Formula & Symmetry & Method & Convex hull distance ΔE$_{hull}$ [meV atom⁻¹] & Atomization energy per atom [eV per atom] & Calculated density [g/cm3] \\
\hline
RhMgNaH$_6$ & F$\bar{4}$3m, no. 216 & DFT-r2SCAN & 0.0 & 2.85 & 3.31 \\